Computed values

B1 Li1 O4 Ti1 (space group No. 158) was studied in r2SCAN, where its cell volume per atom equals 11.5 Å3/atom.